First-principles data

r²SCAN+D3(BJ) predicts that an atomically thin sheet of CdBr2 (parallel bilayer, Br-on-Br stacking) has an interlayer binding energy of the bilayer of 0.117 J/m^2. rVV10 predicts that a sheet of Ca2In2S5 (two layers, parallel, S over In) has an interlayer binding energy of the bilayer of 0.323 J/m^2. r²SCAN+D3(BJ) predicts that a sheet of GaTeSiAs (two layers, parallel, Te over Te) has an interlayer binding energy of the bilayer of 0.263 J/m^2.